DFT results

| compound | space group | case | functional | result |
|---|---|---|---|---|
| HfNbPd | P4/nmm | (100) surface, 6.8 Å film | r2SCAN | mean NN distance 2.661 Å; geometric slab thickness excluding atomic radii 4.984 Å; minimum atomic pair distance r_min 2.605 Å |
| HoTiGe | P4/nmm, No. 129 | - | r2SCAN | CIELAB lightness L* 74; CIE 1976 a* coordinate 2; b* -5; CIELAB chroma 5 |
| HfFeIrIn | F-43m, No. 216 | ε_biax = +1.2% in the (110) plane | PBEsol+DMFT | max. long-lived d moment (PM state) 0.583 μ_B; max. instantaneous d moment 1.818 μ_B; QP mass enhancement 1.844 |
| Y2Si3O3N4 | P-421m | - | r2SCAN | centre of the most intense infrared absorption band 965 cm⁻¹; integrated intensity of the strongest infrared absorption band 3057 km/mol; ΣI_IR 12330 km/mol; highest polar LO phonon frequency 1065 cm⁻¹ |